La$_2$YAgS$_5$ in Cmc2$_1$ / r2SCAN meta-GGA / unit cell volume 830.5 Å³ / number of atoms in the cell 36